First-principles data

## tetragonal PbGd2Se4 (I-42d)
r2SCAN results
total magnetic moment: 0.00 μB/formula unit

## orthorhombic TlErZnS3 (Cmcm)
r²SCAN+rVV10 results
remark: 4f moments left out
total spin moment: 0.00 μB/formula unit

## orthorhombic SrCo2Ga (Pmmn)
optB88-vdW results
remark: another spin order may be lower
magnetic moment: 2.28 μB/formula unit

## trigonal Co3Al2Si (P-3m1)
r2SCAN results
total spin moment: 1.49 μB per formula unit

## orthorhombic NbWMoCo5 (Amm2)
optB88-vdW results
remark: another spin order may be lower
total spin moment: 0.75 μB per formula unit

## rhombohedral Sr2C2S (R-3m)
r²SCAN+rVV10 results
magnetic moment: 0.00 μB/formula unit

## tetragonal dibarium ferrite (P4/mmm)
HSE06 results
magnetic moment: 0.00 μB/formula unit

## orthorhombic silicon monoselenide (Pmna)
r²SCAN+rVV10 results
magnetic moment per formula unit: 0.00 μB

## tetragonal Fe8GeSi3O16 (P-4m2)
r²SCAN+U results
total spin moment: 0.00 μB/formula unit

## orthorhombic LiCoN (Pnma)
r2SCAN results
magnetic moment: 0.00 μB/formula unit

## rhombohedral MgCdCo2O4 (R3m)
vdW-DF-C09 results
remark: another spin order may be lower
magnetic moment per formula unit: 5.81 μB

## FePt4PdP (P4/mmm)
N12 results
total spin moment: 0.00 μB/formula unit

## Rb2CuVSe4 (Fddd)
PBE results
total magnetic moment: 0.00 μB per formula unit

## tetragonal Pb2RuSnO6 (P4/mmm)
PBE results
remark: another spin order may be lower
total spin moment per formula unit: 1.35 μB

## LaPO4 (I41/amd)
r2SCAN results
magnetic moment per formula unit: 0.00 μB

## tetragonal Ca4FeO5 (I4/m)
PBEsol results
remark: another spin order may be lower
net moment: 4.0 μB/formula unit